Calculated properties

Zn4S2SeTe (No. 42) / r2SCAN / cell volume (32 atoms): 717.6 Å³
layered perovskite Sr2MoO4 (No. 139) / r2SCAN / cell volume (Z = 2): 197.0 Å³ / volume per atom: 14.07 Å³
Na2CdSnTe4 (No. 121) / PBEsol / cell volume (Z = 2): 476.2 Å³
Rb2Na3H5 (No. 12) / r2SCAN / cell volume: 375.6 Å³ / number of formula units Z: 2 / volume per atom: 18.78 Å³
LaYGaGe (No. 5) / HSEsol+SOC / cell volume (Z = 2): 198.0 Å³
Ru6CoRhAl8 (No. 65) / r2SCAN / cell volume: 416.7 Å³ / number of formula units Z: 2
C11H9F2N3O2 (No. 4) / r2SCAN+rVV10 / cell volume (Z = 2): 517.9 Å³
Y2Rh3Au (R-3m) / r2SCAN / cell volume (hexagonal axes): 328.5 Å³ / number of atoms in the cell: 18